DFT results

Within DFT-PBEsol, In3SbSe2 in I4/mmm, tetragonal (+0.8% uniaxial strain parallel to [110]) is found to have a lowest Γ-point phonon frequency excluding acoustic modes (imaginary reported as negative) of 24.74 1/cm.

Within DFT (r2SCAN), intermetallic Ca2MgAu2 in C2/m, monoclinic is found to have an interband contribution to ε_2 at 3 eV of 3.3 and an interband contribution to ε_2 at 5 eV of 4.3.

Within hybrid DFT (HSE06), a random mixed crystal of Ca0.514Ba0.486F2 in Fm-3m, cubic is found to have a calculated VBM–CBM gap of 8.60 eV.

orthorhombic Ti3Sn was studied in hybrid DFT (HSE06), where its enthalpy of formation equals -0.32 eV atom⁻¹.

Nb12Sn3Sb in Pmmm was studied in DFT (r2SCAN), where its plasma frequency equals 2.94 eV, its rms Fermi velocity ⟨v_F²⟩^(1/2) equals 1.99 ×10⁵ m/s, its resistivity–mean free path product (ρλ) equals 13.4 ×10⁻¹⁶ Ω m², its minimum plasma energy ħω_p equals 2.92 eV, its largest principal plasma frequency equals 2.96 eV and its ρλ product along the best axis equals 13.2 ×10⁻¹⁶ Ω m².

Within r2SCAN+rVV10, Ni(100)/Bi2Te3 monolayer (remark: the sheet didn't stay whole) is found to have an unrelaxed work of separation W_sep of 2.65 J m⁻², an interlayer distance of 1.97 angstrom, a work function Φ of the contact of 5.06 eV and a vacuum level (VL) shift due to the added sheet of -0.509 eV.

Within DFT (r2SCAN), ScRhPdPt in Pmmm is found to have an unscreened intraband plasma energy of 5.40 eV, a minimum principal-axis bare plasma energy ħω_p,min of 5.12 eV, an energy of the lowest plasmon mode of 9.42 eV, a solar absorptance α_s (opaque) of 39 %, a luminous transmittance T_lum for a 10 nm thin film of 18 % and a bandwidth of hyperbolic dispersion of 0.00 eV.

Au2In7Sn in P1 was studied in DFT-PBEsol, where its volume per atom equals 24.3 Å3/atom.

The (100) surface of InGaAl2P4 (indium gallium aluminum phosphide) in I-42m, tetragonal (11.1 Å thick film) was studied in MACE-MPA-0 (machine-learned potential), where its surface energy σ equals 1.01 J m⁻².

CdSc3O (cadmium scandium oxide) in Pm-3m, cubic was studied in BLYP, where its lowest Γ-point phonon frequency excluding acoustic modes (imaginary reported as negative) equals 128.2 1/cm.

Within DFT (r2SCAN), intermetallic La6Ru2Ag in C2/m, monoclinic is found to have a V_zz(Ru) of 21.6 ×10²¹ V/m², an EFG asymmetry parameter η at the Ru site of 0.04, a magnitude of C_Q(Ru) of 240 MHz, a highest zero-field quadrupole resonance frequency of the Ru nuclei of 71.9 MHz, a V_zz(Ag) of 5.82 ×10²¹ V/m² and an EFG asymmetry parameter η at the Ag site of 0.98.

Within DFT (r2SCAN), AgZnGaTe3 in Cm is found to have a calculated Kane energy parameter of the lowest vertical band-to-band transition of 1.75 eV.

YPd8P2 (yttrium palladium phosphide) in C2/m, monoclinic was studied in DFT (r2SCAN), where its plasma frequency equals 3.48 eV, its rms Fermi velocity ⟨v_F²⟩^(1/2) equals 4.32 ×10⁵ m/s, its resistivity–mean free path product (ρλ) equals 18.8 ×10⁻¹⁶ Ω m², its minimum plasma energy ħω_p equals 3.20 eV, its largest principal plasma frequency equals 3.75 eV and its ρλ product along the best axis equals 16.4 ×10⁻¹⁶ Ω m².

half-Heusler CaAuBi was studied in r2SCAN with spin–orbit coupling (remark: The undoped crystal's own electrons and holes change the coefficient by 10 μV/K or more up to 10²⁰ per cm³ at 300 K, up to 10²⁰ at 600 K and up to 10²⁰ at 900 K, and the second set's often at heavier doping and lower temperature too. Those values, of which some even have their sign reversed, hang on the overlap, and on giving electrons and holes the same relaxation time. r2SCAN can close a real gap. HSE06 gives these bands no gap), where its Seebeck coefficient at zero doping and T = 300 K equals -33 μV K⁻¹, its Seebeck coefficient at zero doping and T = 600 K equals -56 μV K⁻¹ and its Seebeck coefficient at zero doping and T = 900 K equals -68 μV K⁻¹.

Fm-3m RbI(100) on Cmc21 Rb2S3(100) was studied in r2SCAN+rVV10 with HSE06 band edges, where its valence band offset E_v(RbI) − E_v(Rb2S3) equals -1.35 eV and its conduction band offset E_c(RbI) − E_c(Rb2S3) equals 0.861 eV.

Within DFT (r2SCAN), CsTa2Se4 (cesium tantalum selenide) in Pmm2, orthorhombic is found to have a shear modulus G of 22 GPa and a Young modulus of 57 GPa.